Simulation summary

Zr2Pd2CuAuIn2 [P-4m2] by r2SCAN → electrons per atom (filled shells, Au 5d) 9.5, band centre from the Fermi level (filled shells, Au 5d) -5.33 eV, electrons per atom (filled shells, In 5s) 1.2, band centre from the Fermi level (filled shells, In 5s) -6.46 eV, electrons per atom (filled shells, In 5p) 2.6, band centre from the Fermi level (filled shells, In 5p) -3.10 eV
P41212 SiO2(100) on R-3m KDyS2(10-14) by r2SCAN+rVV10 with HSE06 band edges (remark: 4f levels left out) → valence offset (film less substrate) -2.72 eV, conduction offset (film less substrate) 1.67 eV
cubic Sc3TlC [Pm-3m, No. 221] by HSE06 + SOC → undoped carriers of each sign (300 K) 4e+19 per cm³, undoped carriers of each sign (600 K) 8.5e+19 per cm³, undoped carriers of each sign (900 K) 1.6e+20 per cm³
NiAs-type scandium monotelluride, at 300 kelvin by r2SCAN+rVV10 → frequency below which heat is carried (50%) 64 cm-1, frequency below which heat is carried (90%) 112 cm-1
orthorhombic FeRuZn6 [Cmcm, No. 63], strained +0.75% in shear between [010] and [001] by r2SCAN → mean distance to the nearest neighbour 2.605 Å, shortest distance from Zn to its first shell of neighbours 2.575 Å, longest distance from Zn to its first shell of neighbours 2.774 Å
monoclinic FeNb2S6 [Cm, No. 8], uniaxially strained by +0.8% along [010] by r2SCAN+D3(BJ) → volume 18.2 Å³ per atom
rhombohedral NaDySe2 [R-3m, No. 166], at 600 kelvin by r2SCAN+rVV10 → cubic forces at classical thermal displacements percent of harmonic 29, four phonon percent of heat carrying phonons scattering 18, tunnelling percent of conductivity 9
Mn2Pd8Al [C2/m] by r2SCAN → states at the Fermi level 0.30 per eV per atom
tetragonal NbRu2Cu [P4/mmm, No. 123] by r2SCAN → unscreened plasma energy of free electrons 5.52 eV, least unscreened plasma energy over polarisations 4.84 eV, lowest plasmon 22.90 eV, sunlight absorbed by an opaque piece 35 %, daylight through a 10 nm film 8 %, width of hyperbolic range 0.00 eV
monoclinic YAsTe3 [P21/m, No. 11] by r2SCAN+rVV10 → exfoliation energy 17.8 meV/Å², exfoliation energy without the dispersion term 4.39 meV/Å²
monoclinic Li3RuO4 [P2/c, No. 13] by r2SCAN shifted to the HSE06 gap → onset of direct absorption at 1 per μm 2.84 eV, calculated onset above band gap 0.02 eV, onset of direct absorption at 10 per μm 2.90 eV, direct absorption at 589 nm 0.00 per μm, efficiency of an ideal solar cell 0.5 μm thick by direct absorption 6.5 %
cubic YIr3 [Pm-3m, No. 221] by r2SCAN → formation energy -0.43 eV per atom
monoclinic magnesium tetraphosphide [P21/c, No. 14] by HSE06 + SOC → undoped carriers of each sign (600 K) 5.1e+14 per cm³, undoped carriers of each sign (900 K) 5.5e+16 per cm³
ZnWN2 [P63mc], Si substituting for N (6-fold site), 25% Si by MS1 → density of states within about 0.4 eV of the Fermi level 0.331 states/eV per atom
tetragonal CuInGeS4 [I-4, No. 82] by r2SCAN (remark: without LO-TO splitting) → highest zone-center phonon frequency 382 cm⁻¹
MgRh6Ga5 [Immm] by r2SCAN → states at the Fermi level 0.15 per eV per atom